EuHfF7 in P21/m; r²SCAN+rVV10 (remark: the magnetic order is undecided); magnetic moment: 6.00 μB/formula unit
Mo3TeS8 in R-3m; vdW-DF-cx (remark: another spin order may be lower); magnetic moment: 1.53 μB/formula unit